DFT results

Within PBE+U, Li2Eu2Fe15 intermetallic (space group R-3m) (remark: another spin order may be lower) is found to have a total magnetic moment of 19.25 μB per formula unit. rubidium scandium aluminum arsenide (Rb2ScAlAs4) (space group P4_2/m) was studied in r2SCAN+rVV10, where its total magnetic moment equals 0.00 μB per formula unit. Ge2I2Se (space group Cm) was studied in r2SCAN+rVV10, where its total magnetic moment equals 0.00 μB per formula unit. Nb4W2CoAl intermetallic (space group R-3m) was studied in PBEsol (remark: another spin order may be lower), where its total magnetic moment equals 1.21 μB per formula unit. Within r2SCAN, europium palladium arsenide (Eu2Pd4As3) (space group I-4m2) (remark: the magnetic order is undecided) is found to have a total magnetic moment of 13.53 μB per formula unit. FeNi8Cu2 intermetallic (space group C2/m) was studied in r2SCAN (remark: another spin order may be lower), where its total magnetic moment equals 7.99 μB per formula unit. Mg2CuF8 (space group C2/m) was studied in PBEsol (remark: another spin order may be lower), where its total magnetic moment equals 1.00 μB per formula unit. Hf3Ga11 intermetallic (space group P4/mmm) was studied in PBE, where its total magnetic moment equals 0.00 μB per formula unit. cesium tellurite (Cs2TeO3) (space group P3m1) was studied in r2SCANh, where its total magnetic moment equals 0.00 μB per formula unit. Hf5NiSn3 intermetallic (space group P6_3/mcm) was studied in PBEsol, where its total magnetic moment equals 0.00 μB per formula unit. Zr2TiAl intermetallic (space group Fm-3m) was studied in HSE06, where its total magnetic moment equals 2.68 μB per formula unit. Within r2SCAN, sodium strontium phosphide (NaSrP) (space group P-62m) is found to have a total magnetic moment of 0.00 μB per formula unit. Ti3AlB4 (space group P-6m2) was studied in r2SCAN+rVV10, where its total magnetic moment equals 0.00 μB per formula unit. Ti6Fe7Al17 intermetallic (space group Fm-3m) was studied in r2SCAN, where its total magnetic moment equals 1.68 μB per formula unit. barium titanium iridium oxide (Ba4TiIr3O12) (space group R-3m) was studied in r2SCAN, where its total magnetic moment equals 0.69 μB per formula unit. Within r2SCAN+U, AgCu3F9 (space group P21) is found to have a total magnetic moment of 0.00 μB per formula unit. CCa2NO5Re (space group P1) was studied in r2SCAN+rVV10, where its total magnetic moment equals 0.00 μB per formula unit. Within BEEF-vdW, Fe3Co (space group P2/m) is found to have a total magnetic moment of 9.41 μB per formula unit. Within PBE, rutile molybdenum dioxide (space group P4_2/mnm) is found to have a total magnetic moment of 2.00 μB per formula unit. KS4SiY (space group P2_1) was studied in r2SCAN+rVV10, where its total magnetic moment equals 0.00 μB per formula unit. CoBe3 intermetallic (space group I4/mmm) was studied in r2SCAN+rVV10, where its total magnetic moment equals 1.0 μB per formula unit. Within r2SCAN, HfMoRu intermetallic (space group Cmcm) is found to have a total magnetic moment of 0.00 μB per formula unit. Within HSE06, CoPt2NiAl4 intermetallic (space group Pmmm) (remark: another spin order may be lower) is found to have a total magnetic moment of 1.69 μB per formula unit. Within SCAN+rVV10, Fe5Co3NiPd intermetallic (space group Cm) (remark: another spin order may be lower) is found to have a total magnetic moment of 21.75 μB per formula unit. CO4Sr2 (space group Amm2) was studied in LDA, where its total magnetic moment equals 0.00 μB per formula unit. ScAl2N3 (space group Cmc21) was studied in r2SCAN, where its total magnetic moment equals 0.00 μB per formula unit. Within r2SCAN, Cs8Mg4(TeO4)(SeO4)7·24H2O (space group P1) is found to have a total magnetic moment of 0.00 μB per formula unit. potassium bismuth vanadium oxide (KBi5V4O18) (space group Cm) was studied in r2SCAN, where its total magnetic moment equals 0.00 μB per formula unit. AsKMn2S (space group Pnma) was studied in r2SCAN, where its total magnetic moment equals 0.00 μB per formula unit. Within HSE06, calcium vanadium oxide (CaV3O8) (space group C2/m) (remark: the magnetic order is undecided) is found to have a total magnetic moment of 1.00 μB per formula unit. Within HSE06+D3, Pt2SbP7F24 (space group R3m) is found to have a total magnetic moment of 0.00 μB per formula unit. Within r2SCAN+rVV10, AlBiSi2 (space group P222_1) is found to have a total magnetic moment of 0.00 μB per formula unit.